compound	symmetry	case	functional	remark	result
SrLaCu2As2	P-3m1, trigonal	on the lattice of SrLaPt2As2	vdW-DF3-opt2	-	D(E) averaged from about 0.2 eV below to about 0.2 eV above EF 0.357 states/eV per atom
CaPtAu2	P4/mmm, tetragonal	-	r2SCAN+SOC	-	D(E) averaged from about 0.2 eV below to about 0.2 eV above EF 0.158 states/eV per atom; ⟨vF⟩ 8.195 10⁵ m/s
vulcanite CuTe	Pmmn, orthorhombic	+4.5% biaxial strain in the (001) plane	LDA	-	D(E) averaged from about 0.2 eV below to about 0.2 eV above EF 0.439 states/eV per atom; ⟨vF⟩ 6.003 10⁵ m/s; mean in-plane stress σ∥ (positive = tensile) 3.037 GPa
CoPd5	P-62m, hexagonal	-	HSE03	doubtful: the run may have ended in a false, metastable or unconverged electronic or spin state	D(E) averaged from about 0.2 eV below to about 0.2 eV above EF 0.613 states/eV per atom; spin polarization near the Fermi level -63.75 %; maximum local spin moment 2.580 μB
TiRuRhAl	F-43m, cubic	+2.4% biaxial strain in the (110) plane, other dimensions held	GGA-PBEsol	-	D(E) averaged from about 0.2 eV below to about 0.2 eV above EF 0.081 states/eV per atom; elastic strain energy 24.43 meV/atom; mean in-plane stress σ∥ (positive = tensile) 11.29 GPa
WAs4	C2/c, monoclinic	-	rev-vdW-DF2	-	D(E) averaged from about 0.2 eV below to about 0.2 eV above EF 0.261 states/eV per atom
TaSi	Immm, orthorhombic	-	AM05	-	D(E) averaged from about 0.2 eV below to about 0.2 eV above EF 0.220 states/eV per atom; ⟨vF⟩ 3.600 10⁵ m/s
ScZrS	P4/nmm	-	HISS	-	D(E) averaged from about 0.2 eV below to about 0.2 eV above EF 0.453 states/eV per atom
Ni3Sn-type Ni3In	-	-2.4% uniaxial strain along [0001]	r²SCAN	-	D(E) averaged from about 0.2 eV below to about 0.2 eV above EF 0.791 states/eV per atom; spin polarization near the Fermi level -57.87 %; maximum local spin moment 0.307 μB; elastic strain energy 5.692 meV/atom; applied uniaxial stress (σ > 0 for tension) -6.133 GPa
BaCu2As2	P4/mmm	on the lattice of BaPd2As2	rev-vdW-DF2	-	D(E) averaged from about 0.2 eV below to about 0.2 eV above EF 0.401 states/eV per atom
Ba2P	I4/mmm, tetragonal	on the lattice of Ba2As	HSE	-	D(E) averaged from about 0.2 eV below to about 0.2 eV above EF 0.374 states/eV per atom
BaCuGe3	I4mm	-	HSE	-	D(E) averaged from about 0.2 eV below to about 0.2 eV above EF 0.168 states/eV per atom
CaLa2PtAl3Ge2	Amm2, orthorhombic	-	HSE	-	D(E) averaged from about 0.2 eV below to about 0.2 eV above EF 0.363 states/eV per atom
SrInSn4	Immm, orthorhombic	-	GGA-PBEsol	-	D(E) averaged from about 0.2 eV below to about 0.2 eV above EF 0.431 states/eV per atom
Ta3V4	I4/mmm, tetragonal	-	GGA-PBEsol	-	D(E) averaged from about 0.2 eV below to about 0.2 eV above EF 1.597 states/eV per atom
L10 PtPd	-	-	rev-vdW-DF2	-	D(E) averaged from about 0.2 eV below to about 0.2 eV above EF 1.871 states/eV per atom; ⟨vF⟩ 3.317 10⁵ m/s; ΔE relative to the CuPt-type structure 7.70 meV/atom
Ti3Sn	Cmcm, orthorhombic	at 4 GPa	HISS	-	D(E) averaged from about 0.2 eV below to about 0.2 eV above EF 0.570 states/eV per atom
Fe3Si2	R-3m	-	GGA-PBEsol	-	D(E) averaged from about 0.2 eV below to about 0.2 eV above EF 0.735 states/eV per atom; spin polarization near the Fermi level -52.62 %; maximum local spin moment 1.574 μB; MCA energy (positive for easy-axis anisotropy) 0.089 meV/atom; magnetocrystalline anisotropy energy density (positive for an easy axis) 1.177 MJ/m³; orbital moment of the most magnetic element 0.047 μB
LaPtAlSi2	I4mm	-	r2SCAN+SOC	-	D(E) averaged from about 0.2 eV below to about 0.2 eV above EF 0.321 states/eV per atom
Pd2AsTe	P21/c	(010) surface, 12.9 Å film	AM05	-	D(E) averaged from about 0.2 eV below to about 0.2 eV above EF 0.505 states/eV per atom
MnP-type NiSi	Pnma, orthorhombic	-1% uniaxial strain along [001]	r2SCAN+rVV10	-	D(E) averaged from about 0.2 eV below to about 0.2 eV above EF 0.241 states/eV per atom; elastic strain energy 0.492 meV/atom; applied uniaxial stress (σ > 0 for tension) -1.557 GPa
WMoRuNi	Pmm2, orthorhombic	+0.8% uniaxial strain along [010]	r²SCAN	-	D(E) averaged from about 0.2 eV below to about 0.2 eV above EF 0.929 states/eV per atom; ⟨vF⟩ 3.575 10⁵ m/s; elastic strain energy 0.950 meV/atom; applied uniaxial stress (σ > 0 for tension) 2.837 GPa
RhAgNiAl5	P3m1, trigonal	at 6 GPa	mBEEF	-	D(E) averaged from about 0.2 eV below to about 0.2 eV above EF 0.212 states/eV per atom
TaV5Rh2	P-4m2, tetragonal	-1% biaxial strain in the (001) plane	PBEsol+SOC	doubtful: the average over energy may be far from the value at the Fermi level itself, and can even change the other way	D(E) averaged from about 0.2 eV below to about 0.2 eV above EF 0.846 states/eV per atom
LaHfPd2	P4/mmm, tetragonal	-	LDA	-	D(E) averaged from about 0.2 eV below to about 0.2 eV above EF 0.922 states/eV per atom
Sc2IrCo	Fm-3m, cubic	-	v2-sregTM	-	D(E) averaged from about 0.2 eV below to about 0.2 eV above EF 0.359 states/eV per atom; ⟨vF⟩ 5.396 10⁵ m/s; spin polarization near the Fermi level 18.24 %; maximum local spin moment 1.032 μB
CuInSn6	R-3, rhombohedral	-	GGA-PBEsol	-	D(E) averaged from about 0.2 eV below to about 0.2 eV above EF 0.498 states/eV per atom
sudovikovite (PtSe2)	-	+1% uniaxial strain along [11-20], other dimensions held	rev-vdW-DF2	-	D(E) averaged from about 0.2 eV below to about 0.2 eV above EF 0.283 states/eV per atom; ⟨vF⟩ 4.206 10⁵ m/s; elastic strain energy 1.069 meV/atom; applied uniaxial stress (σ > 0 for tension) 1.719 GPa
(100)-oriented YFe2GeP surface	I4mm, tetragonal	5.8 Å film	GGA-PBEsol	doubtful	D(E) averaged from about 0.2 eV below to about 0.2 eV above EF 1.118 states/eV per atom; spin polarization near the Fermi level -31.25 %; maximum local spin moment 1.470 μB
GaIn3N2Sb2	Pm, monoclinic	+2.4% uniaxial strain along [001], other dimensions held	r²SCAN	doubtful: the average over energy may be far from the value at the Fermi level itself, and can even change the other way	D(E) averaged from about 0.2 eV below to about 0.2 eV above EF 0.314 states/eV per atom
Y4Al5Zn	Amm2, orthorhombic	+0.5% uniaxial strain along [100]	HSE	-	D(E) averaged from about 0.2 eV below to about 0.2 eV above EF 0.611 states/eV per atom; elastic strain energy 0.210 meV/atom; applied uniaxial stress (σ > 0 for tension) 0.648 GPa
Ba2Ag	Amm2, orthorhombic	-	GGA-PBEsol	-	D(E) averaged from about 0.2 eV below to about 0.2 eV above EF 0.934 states/eV per atom; ⟨vF⟩ 3.126 10⁵ m/s; Hill-averaged shear modulus GH 8.28 GPa; polycrystalline Young's modulus (Hill) 21.43 GPa; Drude plasma energy ħω_p averaged over directions 2.786 eV; direction-averaged ρλ 25.98 10⁻¹⁶ Ω m²